First-principles data

| Formula | Symmetry | Method | Wavenumber of the most intense infrared band [1/cm] | Absolute infrared intensity of the most intense band [km/mol] | Total integrated IR intensity [km/mol] | Highest infrared-active longitudinal optical mode frequency [1/cm] |
|---|---|---|---|---|---|---|
| AgMn(PO4)2 | C2/m | r²SCAN+U and HSE06 | 867 | 4230 | 15171 | 1159 |
| CoYTeO₆ | P3̄1c, #163 | r²SCAN+U | 511 | 2566 | 6072 | 747 |
| BaCuCoF6 | C2 | r²SCAN+U and HSE06 | 362 | 326 | 1866 | 519 |
| lithium barium gallium sulfide (LiBa₂GaS₄) | P2₁/m, #11 | r²SCAN+rVV10 and r²SCAN | 362 | 479 | 3003 | 448 |
| Mn₄Be₃Si₃O₁₂Se | P4̄3n, #218 | r²SCAN+U and HSE06 | 912 | 4378 | 16104 | 1021 |
| SnTe₃O₈ | Ia3̄, #206 | r2SCAN | 351 | 3563 | 10511 | 813 |